[r2SCAN] ScLa2SbO7 [Imma], T/K = 300: intragranular κ_lat along the a axis (grain size 100 nm) = 2.4 W m⁻¹ K⁻¹, lattice thermal conductivity κL of an individual 100 nm crystallite along the b axis = 2.9 W m⁻¹ K⁻¹, grain-interior phonon thermal conductivity parallel to c at 100 nm grain size = 2.4 W m⁻¹ K⁻¹
[r2SCAN] zinc indium tin phosphide ZnIn2SnP4 [I-42m], T/K = 300: intragranular κ_lat along the a axis (grain size 100 nm) = 10 W m⁻¹ K⁻¹, lattice thermal conductivity κL of an individual 100 nm crystallite along the b axis = 10 W m⁻¹ K⁻¹, grain-interior phonon thermal conductivity parallel to c at 100 nm grain size = 9.5 W m⁻¹ K⁻¹
[r2SCAN+U] CuMn2P2O8 [P-1], T/K = 600: intragranular κ_lat along the a axis (grain size 100 nm) = 3.1 W m⁻¹ K⁻¹, lattice thermal conductivity κL of an individual 100 nm crystallite along the b axis = 2.8 W m⁻¹ K⁻¹, grain-interior phonon thermal conductivity parallel to c at 100 nm grain size = 2.6 W m⁻¹ K⁻¹
[r2SCAN+rVV10] cesium silver protactinium telluride Cs2Ag2PaTe4 [C2/m], T/K = 300: intragranular κ_lat along the a axis (grain size 100 nm) = 0.48 W m⁻¹ K⁻¹, lattice thermal conductivity κL of an individual 100 nm crystallite along the b axis = 0.53 W m⁻¹ K⁻¹, grain-interior phonon thermal conductivity parallel to c at 100 nm grain size = 0.34 W m⁻¹ K⁻¹
[r2SCAN] calcium nickel nitride Ca2NiN2 [I4/mmm], T/K = 600: intragranular κ_lat along the a axis (grain size 100 nm) = 4.5 W m⁻¹ K⁻¹, lattice thermal conductivity κL of an individual 100 nm crystallite along the b axis = 4.5 W m⁻¹ K⁻¹, grain-interior phonon thermal conductivity parallel to c at 100 nm grain size = 7.0 W m⁻¹ K⁻¹
[r2SCAN+U] orthorhombic CoTbO3, T/K = 600: intragranular κ_lat along the a axis (grain size 100 nm) = 3.5 W m⁻¹ K⁻¹, lattice thermal conductivity κL of an individual 100 nm crystallite along the b axis = 3.5 W m⁻¹ K⁻¹, grain-interior phonon thermal conductivity parallel to c at 100 nm grain size = 3.3 W m⁻¹ K⁻¹
[r2SCAN] ordered Hf0.5Ti0.5SiO4 [I-4m2], T/K = 600: intragranular κ_lat along the a axis (grain size 100 nm) = 4.3 W m⁻¹ K⁻¹, lattice thermal conductivity κL of an individual 100 nm crystallite along the b axis = 4.3 W m⁻¹ K⁻¹, grain-interior phonon thermal conductivity parallel to c at 100 nm grain size = 4.2 W m⁻¹ K⁻¹
[r2SCAN+U] magnesium manganese oxide Mg8Mn3O11 [R-3m], T/K = 600: intragranular κ_lat along the a axis (grain size 100 nm) = 6.4 W m⁻¹ K⁻¹, lattice thermal conductivity κL of an individual 100 nm crystallite along the b axis = 6.4 W m⁻¹ K⁻¹, grain-interior phonon thermal conductivity parallel to c at 100 nm grain size = 3.2 W m⁻¹ K⁻¹
[r2SCAN+U] FeAl2O4 [I41/amd], at 600 K: intragranular κ_lat along the a axis (grain size 100 nm) = 5.6 W m⁻¹ K⁻¹, lattice thermal conductivity κL of an individual 100 nm crystallite along the b axis = 5.6 W m⁻¹ K⁻¹, grain-interior phonon thermal conductivity parallel to c at 100 nm grain size = 4.7 W m⁻¹ K⁻¹